First-principles data

When Na₃RuH₇ (space group P4₂/mnm, no. 136) is calculated with r2SCAN, the Fröhlich coupling constant α for electrons is 3.52, the electron polaron binding energy is 153 meV, the effective mass of the electron polaron is 1.7 m0 and the mean longitudinal optical phonon energy is 42 meV.
We ran r2SCAN on Ce₂PH₂I (space group P3̄m1, no. 164) and found that its minimum cerium–hydrogen bond distance d_min is 2.38 Å, its minimum cerium–phosphorus bond distance d_min is 2.95 Å and its minimum hydrogen–iodine bond distance d_min is 3.27 Å.
When La₂IrPd₃Sn₄ (space group P4̄m2, no. 115) is calculated with r2SCAN, the formation energy from the elements is -0.80 eV per atom.
When Sc₅MgNi₄ (space group P4/mmm, no. 123) is calculated with r2SCAN, the unscreened Drude ħω_p is 5.16 eV, the smallest eigenvalue of the unscreened plasma frequency tensor is 4.82 eV, the lowest bulk plasmon energy is 12.99 eV, the −Re(ε)/Im(ε) at a wavelength of 633 nm is 0.07, the solar-weighted absorptance of an optically thick sample is 41 % and the visible light transmission (VLT) through a 10 nm film is 42 %.
When Zr₃Ru₃SiP₂ (space group P6̄2m, no. 189) is calculated with r2SCAN, the Re ε_r at 633 nm wavelength is 17 and the imaginary part of the dielectric constant at a wavelength of 633 nm is 25.
We ran r2SCAN on RbLuBeF₆ (space group P2₁/m, no. 11) and found that its rms displacement u_rms of Rb along [100] at T = 298 K is 0.119 Å, its RMS atomic displacement (Rb, b axis, 298 K) is 0.112 Å, its Rb c-axis RMS displacement at 298 K is 0.117 Å, its rms displacement u_rms of Lu along [100] at T = 298 K is 0.078 Å, its RMS atomic displacement (Lu, b axis, 298 K) is 0.067 Å and its Lu c-axis RMS displacement at 298 K is 0.075 Å.
When ZrAu (space group P4/nmm, no. 129) is calculated with r2SCAN, the B_0 is 137 GPa.
When Hf₃Mn (space group Immm, no. 71) is calculated with r2SCAN, the reflectivity at 450 nm is 52 %, the reflectivity at 550 nm is 52 %, the reflectivity at 633 nm is 52 % and the reflectivity at 650 nm is 52 %.
We ran r2SCAN on ScNb6Sn5 (space group R-3m) and found that its electron occupation of the 3d subshell per scandium atom is 1.8, its E_F-referenced center of mass of the occupied Sc 3d partial DOS is -1.57 eV, its electron occupation of the 4d subshell per niobium atom is 4.3, its E_F-referenced center of mass of the occupied Nb 4d partial DOS is -2.05 eV, its electron occupation of the 5s subshell per tin atom is 1.3 and its E_F-referenced center of mass of the occupied Sn 5s partial DOS is -7.85 eV.
We ran HSE06 on a phosphorus substitutional on oxygen (P_O) (next to 2 Hf, 1 Mg and 1 Zn) in MgZnHfO₄ (space group Imma, no. 74) (1 of 16 replaced) and found that its calculated ε(lowest unoccupied) − ε(highest occupied) is 1.341 eV, its net spin magnetisation per cell is 1 μ_B and its maximum site-projected spin moment is 0.345 μ_B.
When Li₂ScO₂F (space group P3̄m1, no. 164) is calculated with DSH, the calculated E_g (direct) is 8.642 eV.
We ran r2SCAN on Ta₅Ge (space group Pm, no. 6) and found that its volume is 17.6 Å³ per atom.
We ran r2SCAN+rVV10 on Sn₅O₆(902̄) (space group P2₁/c, no. 14) and found that its E_surf is 0.70 J m-2.
We ran r2SCAN with HSE06 band edges on a chlorine substitutional on oxygen (Cl_O) in α-bismuth sesquioxide (site 4e, (x, y, z) = (0.27, 0.55, 0.37), μ limit with the lowest defect E_form) (remark: further charges may be stable) and found that its formation energy at the VBM for charge state +1 is -0.34 eV and its formation energy at the VBM for charge state -1 is 5.13 eV.
We ran r2SCAN on the (111) facet of ZnV₂O₆ (zinc metavanadate) (space group C2/m, no. 12) and found that its E_surf is 0.66 J m-2.
When CaCrMnP₂ (space group I4̄m2, no. 119) is calculated with HSE06 (remark: doubtful: it relaxed to a cell whose proportions differ from the given one's by over 8%), the D(E) averaged from about 0.2 eV below to about 0.2 eV above E_F is 0.358 states/eV per atom, the spin polarisation near the Fermi level is 1.13 % and the maximum site-projected spin moment is 3.803 μ_B.
When VCu7 (space group Fm-3m) is calculated with r2SCAN+rVV10, the D(E) averaged from about 0.2 eV below to about 0.2 eV above E_F is 0.436 states/eV per atom, the spin polarisation near the Fermi level is -2.46 % and the maximum site-projected spin moment is 2.257 μ_B.
We ran HSE06 with spin–orbit coupling on holes in AgGaGeSe₄ (space group I4̄, no. 82) and found that its thermopower at 600 K for a doping level of 1e+18 cm⁻³ is 757 μV/K, its thermopower at 600 K for a doping level of 1e+19 cm⁻³ is 559 μV/K, its thermopower at 600 K for a doping level of 1e+20 cm⁻³ is 363 μV/K and its thermopower at 600 K for a doping level of 1e+21 cm⁻³ is 176 μV/K.
When Li₄Cr₃Sn₅O₁₆ (space group Cm, no. 8) is calculated with r2SCAN+U, the electron occupation of the 3d subshell per chromium atom is 4.1, the E_F-referenced center of mass of the occupied Cr 3d partial DOS is -4.59 eV, the electron occupation of the 5s subshell per tin atom is 0.7, the E_F-referenced center of mass of the occupied Sn 5s partial DOS is -9.62 eV, the electron occupation of the 5p subshell per tin atom is 0.9 and the E_F-referenced center of mass of the occupied Sn 5p partial DOS is -7.45 eV.
When Nb₂PdGa₃ (space group P6₃/mmc, no. 194) is calculated with r2SCAN, the unscreened Drude ħω_p is 2.98 eV, the smallest eigenvalue of the unscreened plasma frequency tensor is 2.47 eV, the lowest bulk plasmon energy is 18.29 eV, the solar-weighted absorptance of an optically thick sample is 44 %, the visible light transmission (VLT) through a 10 nm film is 20 % and the width of the hyperbolic frequency range is 0.00 eV.
We ran r2SCAN on wurtz-stannite Ag₂CdGeS₄(110) (terminated by Cd over S) and found that its calculated electronic band gap of the surface is 1.08 eV.
When Rb₂Cu₂ThS₄ (space group C2/m, no. 12) is calculated with r2SCAN, the splitting of the top two valence bands is 0.21 eV.
When Sr₂TaVO₆ (space group I4/m, no. 87) is calculated with r2SCAN+U, the C11 is 306 GPa, the C12 is 96.2 GPa, the C13 is 109 GPa, the C33 is 315 GPa, the C44 is 77.2 GPa and the C66 is 130 GPa.
When MgTiO₃ (magnesium titanium trioxide) (space group Cmcm, no. 63) is calculated with r2SCAN+D3(BJ), the lowest ω_opt(Γ) (< 0 if imaginary) is -68.21 cm^-1, the mean clamped-ion dielectric constant is 5.187 and the n_∞ (orientational average) is 2.277. Experimentally, MgTiO3 (geikielite (hexagonal), R-3) has a refractive index of 2.19 (mean index).